Simulation summary

Q: What does PET-OMat-S (machine-learned potential) give for CoRhTiGe [R3m]?
A: The cell volume V (hexagonal axes) is 164.4 Å³ and the number of atoms in the cell is 12.